DFT results

monoclinic BeLi2GeO4 in Pc was studied in GGA-PBE, where its density equals 3.43 g/cm³, its energy above competing phases equals -24 meV/atom and its cohesive energy equals 5.08 eV/atom.
Within r2SCAN+rVV10, orthorhombic FeRbSBr2 in Immm is found to have a largest atomic moment of 3.38 μB, a magnetisation of 0.00 T and a lead of parallel spins over the best other order of -378 meV per magnetic atom.
triclinic CrFeNaF6 in P1 was studied in GGA-PBE, where its largest atomic moment equals 3.42 μB, its magnetisation equals 0.10 T, its size of the spin polarisation at Fermi level equals 100 % and its lead of parallel spins over the best other order equals -15 meV per magnetic atom.
hexagonal NbC in P-6m2 (fixed NbN cell) was studied in PBE+rVV10L, where its density of states within about 0.2 eV of the Fermi level equals 0.733 states/eV per atom, its mean Fermi velocity equals 4.049 10⁵ m/s, its Drude plasma energy (mean over directions) equals 5.770 eV, its Drude plasma energy (in the basal plane) equals 5.791 eV, its Drude plasma energy (along c) equals 5.728 eV and its resistivity times mean free path, ρλ (mean over directions) equals 6.790 10⁻¹⁶ Ω m².